Calculations on germanium telluride (11-20) [R3m] on a copper aluminum disulfide (110) [I-42d] substrate with r2SCAN+rVV10 yield a work per unit area to separate the interface into two free surfaces of 0.43 J m-2, a minimum atom–atom distance between film and substrate of 2.48 Å and an interfacial dipole of -0.63 eV.
With HSE06 + spin-orbit coupling, we obtain for orthorhombic Hg2CdTe2S (space group Cmc2_1, no. 36) an intrinsic Seebeck coefficient at room temperature with DOS scattering of -767 μV/K, an intrinsic Seebeck coefficient at 600 K with DOS scattering of -363 μV/K and an intrinsic Seebeck coefficient at 900 K with DOS scattering of -232 μV/K.
With r2SCAN, we obtain for rhombohedral Y3AgAl8 (space group R3m, no. 160) a (ρλ)_max (worst transport axis) of 30.3 ×10⁻¹⁶ Ω m².
Calculations on the (107) surface of Mg2PdCd2 (space group I4/mmm) with r2SCAN yield a surface energy γ of 0.85 J m-2.
Calculations on Y6P3Se2S (space group C2/m) with r2SCAN yield a (ρλ)_max (worst transport axis) of 24.8 ×10⁻¹⁶ Ω m².
With r2SCAN, we obtain for tetragonal Ba2Mg4AlGe3 (space group P-4m2, no. 115) an unscreened plasma frequency of 3.52 eV, a √⟨v_F²⟩ of 5.99 ×10⁵ m/s, a ρλ of 29.5 ×10⁻¹⁶ Ω m², an ω_p,min of 0.85 eV, a maximum plasma frequency of 4.27 eV and an electrical resistivity times electron mean free path (ρ·λ) for transport along the best axis of 20.7 ×10⁻¹⁶ Ω m².
With r2SCAN+rVV10, we obtain for tetragonal PaCl4 (space group I4_1/amd, no. 141) an axial strain ε_a (%) at a volume strain of 1% of 0.16 and a percent c-axis strain at 1% volumetric strain of 0.68.
With r2SCAN+rVV10, we obtain for rhombohedral K8PaO6 (space group R-3, no. 148) a number of electrons outside the atoms per formula unit of 0.29.
With r2SCAN, we obtain for Ti2AlSn (space group P4/mmm) a Re ε_r at 633 nm wavelength of 1.3 and an imaginary permittivity ε″ at 633 nm of 14.
With MS0, we obtain for a vanadium substitutional on In in φ-AgIn2 (1 out of 16) (remark: doubtful: it includes the strain energy of another functional's geometry) a ΔE_sub of 0.93 eV.
Calculations on the cubic BaCuSi(100) surface (space group P2_13, no. 198) (terminated by Si over Ba) with r2SCAN yield an out-of-plane displacement of outer silicon atoms (positive away from the slab centre) of -0.15 Å.
With PBEsol, we obtain for orthorhombic RuAu5 (space group Cmmm, no. 65) a net spin moment of 0.02 μB/atom.
Calculations on monoclinic NaCu3F7 (space group C2/c, no. 15) with r2SCAN (remark: without LO-TO splitting) yield a highest optical phonon frequency at Γ of 567 1/cm.
With r2SCAN, we obtain for CaB2O4(II) a single-crystal elastic constant C11 of 235 GPa, a single-crystal elastic constant C12 of 102 GPa, a single-crystal elastic constant C13 of 72.9 GPa, a single-crystal elastic constant C22 of 132 GPa, a single-crystal elastic constant C23 of 47.1 GPa and a single-crystal elastic constant C33 of 338 GPa.
Calculations on HAsTeO5 (space group P21/c) with r2SCAN+rVV10 yield an As quadrupolar coupling magnitude of 46.8 MHz, a highest zero-field quadrupole resonance frequency of the As nuclei of 23.9 MHz, an EFG V_zz (Te) of -55.6 ×10²¹ V/m² and a quadrupole asymmetry parameter for tellurium of 0.16.
Calculations on tantalum(110) [Im-3m] on a cobalt monosilicide (100) [P2_13] substrate, lattice match 2 with r2SCAN+rVV10 yield a work per unit area to separate the interface into two free surfaces of 4.51 J m-2, a minimum atom–atom distance between film and substrate of 2.39 Å and a ΔΦ (Ta relative to CoSi) of 0.324 eV.
With r2SCAN+D3(BJ)-ATM, we obtain for Ba3SrNb2O9 (space group P-3m1) a formation energy per atom of -3.21 eV/atom.
Calculations on La2YNi2B2N3 (space group I4/mmm) with PBEsol (remark: without LO-TO splitting) yield a highest optical phonon frequency at Γ of 1003 1/cm.
With Boltzmann equation in the hybrid HSE06, we obtain for CdPt3O6 (space group Cmmm) (temperature: 300) a direction-averaged lattice thermal conductivity κ_lat at room temperature from the HSE06 phonon BTE of 44.10 W/(m K), a κ_L along the lowest-κ direction at room temperature (HSE06, BTE) of 32.67 W/(m K), a lattice thermal conductivity anisotropy ratio κ_max/κ_min at room temperature (BTE, HSE06) of 1.76, a mean relative phonon linewidth at room temperature (BTE, HSE06) of 0.47 % and a proportion of lattice thermal conductivity due to interband phonon tunnelling at room temperature (Boltzmann transport, HSE06) of 0.31 %.
With r2SCAN, we obtain for orthorhombic Ca2Au3Si (space group Pmm2, no. 25) a width of the hyperbolic frequency range of 0.00 eV and an absorptive part ε_2 of the interband dielectric function averaged from 800 to 2500 nm of 20.
Calculations on monoclinic Si3C2 (space group Cm, no. 8) (-1.6% (001) biaxial strain) with PET-OMAD-S (machine-learned potential) yield a lowest zone-center optical phonon frequency (negative if imaginary) of 151.3 1/cm.
Calculations on trigonal Rb3Mn2GeBr9 (space group P-3m1, no. 164) with r2SCAN+U+rVV10 yield a CBM effective mass of 0.38 m_e.
With r2SCAN, we obtain for AgCuAl2S4 (space group I-42m) (at 300 K) a phonon thermal conductivity along the a axis of 4.2 W/(m K), a b-axis lattice thermal conductivity of 4.2 W/(m K) and a κ_L along c of 1.9 W/(m K).
Calculations on Cd2ZnTe3 (space group Cc) (at 300 K) with r2SCAN+rVV10 yield a 50% quantile of the κ_L-weighted phonon frequency distribution for a 100 nm grain size of 31 1/cm and a 90% quantile of the κ_L-weighted phonon frequency distribution for a 100 nm grain size of 89 1/cm.